DFT results

Ru2CuAl3 (space group P4/mmm) by HSE12 => volume of the unit cell 78.89 Å³, number of atoms in the cell 6
Cu2GeSTe2 (space group Imm2) by PET-OMat-S (machine-learned potential) => cell volume (Z = 2) 292.4 Å³
AgZn2InS4 (space group I-42m) by r2SCAN+rVV10 => unit cell volume (Z = 2) 346.3 Å³
In3GaP4 (space group Pmmm) by PET-OMAD-S (machine-learned potential) => unit cell volume 160.2 Å³, number of formula units Z 1